Simulation summary

[DFT-r2SCAN] Sc₂Fe₃Al (space group P6₃/mmc): net moment = 0.00 μB/formula unit
[DFT-PBEsol] BeAlSiO3N (space group P21/m): net moment = 0.00 μB/formula unit
[HSE06+D3] tetraarsenic pentasulfide (space group P2₁/m): net moment = 0.00 μB/formula unit
[r2SCAN+rVV10] KCoO₂ (space group P4/nmm) (remark: not the ground state): net moment = 4.0 μB/formula unit
[DFT-HSE06] Mg₆Hf₉N₁₆ (space group C2/m): net moment = 0.00 μB/formula unit
[DFT-r2SCAN] La3Pt2 (space group R-3): net moment = 0.00 μB/formula unit
[r2SCAN+U] Rb₉Ni₈O₁₇ (space group Cm) (remark: the magnetic order is undecided): net moment = 8.00 μB/formula unit
[DFT-HSE06] CoPt₂Pd (space group P4/mmm): net moment = 3.14 μB/formula unit
[DFT-r2SCAN] ScMnB₄ (space group Cmmm): net moment = 0.00 μB/formula unit
[RPBE] Mn₂SiWO₇ (space group Cm) (remark: another spin order may be lower): net moment = 10.00 μB/formula unit
[DFT-r2SCAN] PtZnCo₇ (space group Imm2) (remark: another spin order may be lower): net moment = 12.83 μB/formula unit
[BLYP] Ti₅CrN₆ (space group C2/m) (remark: not the ground state): net moment = 2.10 μB/formula unit
[PBE+U] PbFe₂F₆ (space group Fddd): net moment = 0.00 μB/formula unit
[DFT-r2SCAN] Lu₆Th₂V₅Re₃B₃₂ (space group Pm): net moment = 0.00 μB/formula unit
[DFT (LDA)] W₆CoCu (space group Pm3̄): net moment = 0.49 μB/formula unit
[LAK] A15 V₃Sn (remark: in its own antiferromagnetic order): net moment = 0.00 μB/formula unit